When C14 SrMg2 (P63/mmc) is calculated with PET-MAD-S 1.6 (machine-learned potential), the unit cell volume is 386.3 Å³, the number of atoms in the cell is 12 and the volume per atom is 32.19 Å³.
When ordered CdSe₀.₅Te₀.₅ (P3m1) is calculated with PBE+D3(BJ), the unit cell volume is 128.1 Å³ and the number of atoms in the cell is 4.
When cubic double perovskite barium yttrium niobate is calculated with r2SCAN, the unit cell volume is 605.3 Å³ and the number of formula units Z is 4.
We ran r2SCAN on GeO₂ (germanium oxide) (P6₃/mmc) and found that its unit cell volume is 249.2 Å³ and its number of formula units Z is 4.
We ran r2SCAN on MgSr₂TeO₆ (C2/m) and found that its unit cell volume (40 atoms) is 497.6 Å³.
When FeVO3 (R-3) is calculated with r²SCAN+U, the unit cell volume (hexagonal axes) is 304.2 Å³, the number of atoms in the cell is 30 and the volume per atom is 10.14 Å³.
We ran r²SCAN+rVV10 on Sn2BrCl3 (P21/m) and found that its unit cell volume is 322.7 Å³ and its number of formula units Z is 2.
When AgPd2F11 (Ibam) is calculated with r²SCAN+rVV10, the unit cell volume is 847.8 Å³, the number of atoms in the cell is 56 and the volume per atom is 15.14 Å³.
We ran rSCAN on MoV₃ (Fm3̄m) and found that its unit cell volume (16 atoms) is 220.9 Å³.
When W₂MoO₉ (Cmmm) is calculated with PET-OMat-S (machine-learned potential), the unit cell volume (24 atoms) is 372.0 Å³.
When Pd₃Li₂B (P4₃32) is calculated with r2SCAN, the unit cell volume (24 atoms) is 310.6 Å³.
When Nb4W5Ta (P4/mmm) is calculated with PET-OMat-S (machine-learned potential), the unit cell volume is 171.1 Å³ and the number of atoms in the cell is 10.
We ran PET-OMat-S (machine-learned potential) on TiV4Nb (F-43m) and found that its unit cell volume is 361.8 Å³ and its number of formula units Z is 4.
We ran HISS+SOC on Hg2ZnSSe2 (Imm2) and found that its unit cell volume is 302.8 Å³, its number of formula units Z is 2 and its volume per atom is 25.23 Å³.
We ran LDA on BeNa₂GeSe₂S₂ (C2) and found that its unit cell volume is 335.3 Å³ and its number of formula units Z is 2.
When PbVO3Cl (Pnma) is calculated with r²SCAN0, the unit cell volume (Z = 4) is 386.2 Å³ and the volume per atom is 16.09 Å³.
We ran GFN1-xTB (tight binding) on PtS (platinum monosulfide) (P4₂/m) and found that its unit cell volume is 284.6 Å³, its number of formula units Z is 8 and its volume per atom is 17.79 Å³.
When ordered Cd₀.₆Zn₀.₄Se₀.₈Te₀.₂ (Cm) is calculated with r2SCAN, the unit cell volume (20 atoms) is 547.8 Å³ and the volume per atom is 27.39 Å³.
When Cu₂ZnSnSe₄ (copper zinc tin selenide) (Ama2) is calculated with LDA, the unit cell volume is 712.0 Å³ and the number of formula units Z is 4.
We ran r2SCAN on FeMnP (P4/nmm) and found that its unit cell volume is 76.86 Å³ and its number of formula units Z is 2.
When MoZnCa₂O₆ (I4/m) is calculated with MACE-MPA-0 (machine-learned potential), the unit cell volume (20 atoms) is 243.3 Å³.
When Bi₂AuAgSr₂ (P6̄m2) is calculated with PBE, the unit cell volume (Z = 1) is 185.3 Å³ and the volume per atom is 30.88 Å³.
When CoPtPd2 (I-4m2) is calculated with HSEsol, the unit cell volume (Z = 2) is 113.5 Å³.
When PbSrBr₄ (P2₁) is calculated with r²SCAN+rVV10, the unit cell volume (12 atoms) is 395.5 Å³.
When ordered Mg₀.₂Hg₀.₈Se₀.₆Te₀.₄ (R3m) is calculated with HSE06, the unit cell volume (hexagonal axes) is 936.6 Å³, the number of atoms in the cell is 30 and the volume per atom is 31.22 Å³.
When Y3As4 (I-43d) is calculated with PBEsol, the unit cell volume (Z = 4) is 613.7 Å³.
We ran GFN1-xTB (tight binding) on In2B2Al3As7 (R3m) and found that its unit cell volume (hexagonal axes) is 852.9 Å³, its number of formula units Z is 3 and its volume per atom is 20.31 Å³.
When MgHfH4 (P63mc) is calculated with r2SCAN, the unit cell volume is 102.6 Å³ and the number of formula units Z is 2.
When InAlO3 (Cm) is calculated with PBEsol, the unit cell volume (20 atoms) is 222.0 Å³.
We ran PBEsol on CdHgZn5S7 (R3m) and found that its unit cell volume (hexagonal axes) is 871.6 Å³, its number of formula units Z is 3 and its volume per atom is 20.75 Å³.
When GaAg₄Mg₃ (R3̄m) is calculated with r2SCAN, the unit cell volume (hexagonal axes) is 419.8 Å³ and the number of atoms in the cell is 24.
We ran HSE12s on Pt12SiGe3 (P-42m) and found that its unit cell volume (16 atoms) is 238.7 Å³.